crystal & symmetry & method & net spin moment (with spin-orbit coupling) [μB per formula unit] \\
\hline
UCo$_3$ & R$\bar{3}$m & DFT-r2SCAN & 1.54 \\
La$_6$AuSn$_2$ & P$\bar{6}$2m & DFT-r2SCAN & 3.20 \\